DFT results

compound; symmetry; theory; result
MnPt12Ga3; P4/mmm; r2SCAN; "energy above hull 22 meV/atom; cohesive energy 5.46 eV/atom; states at Fermi level 0.76 per eV per atom; unenhanced Sommerfeld coefficient 28.6 mJ/(mol K²); density 18.1 g/cm³; formation energy with spin-orbit coupling -0.439 eV/atom"
La2Co; C2/m; r2SCAN; "energy above hull 59 meV/atom; cohesive energy 4.20 eV/atom; states at Fermi level 0.65 per eV per atom; unenhanced Sommerfeld coefficient 4.59 mJ/(mol K²); density 6.52 g/cm³"
ScFeP; Pnma; r2SCAN; "energy above hull 62 meV/atom; cohesive energy 5.09 eV/atom; states at Fermi level 0.19 per eV per atom; unenhanced Sommerfeld coefficient 1.38 mJ/(mol K²); density 5.05 g/cm³"
La5ScZn4; P4/mmm; r2SCAN; "energy above hull 50 meV/atom; cohesive energy 3.20 eV/atom; states at Fermi level 0.84 per eV per atom; unenhanced Sommerfeld coefficient 19.7 mJ/(mol K²); density 6.06 g/cm³"
Ba6RhPt2; Pnnm; r2SCAN; "energy above hull 15 meV/atom; cohesive energy 3.77 eV/atom; states at Fermi level 0.60 per eV per atom; unenhanced Sommerfeld coefficient 12.69 mJ/(mol K²); density 5.62 g/cm³; formation energy with spin-orbit coupling -0.506 eV/atom"
VMn₂Si₆; C222, orthorhombic; r2SCAN; "energy above hull 57 meV/atom; cohesive energy 4.60 eV/atom; states at Fermi level 0.10 per eV per atom; unenhanced Sommerfeld coefficient 2.07 mJ/(mol K²); density 5.17 g/cm³"
BaPt₂Al; Pmmn, orthorhombic; r2SCAN; "energy above hull 17 meV/atom; cohesive energy 5.23 eV/atom; states at Fermi level 0.36 per eV per atom; unenhanced Sommerfeld coefficient 3.44 mJ/(mol K²); density 9.68 g/cm³; formation energy with spin-orbit coupling -0.950 eV/atom"
La₂YIr₄Ge₃; P4̄m2, tetragonal; r2SCAN; "energy above hull 57 meV/atom; cohesive energy 6.09 eV/atom; states at Fermi level 0.46 per eV per atom; unenhanced Sommerfeld coefficient 11.0 mJ/(mol K²); density 11.28 g/cm³; formation energy with spin-orbit coupling -0.864 eV/atom"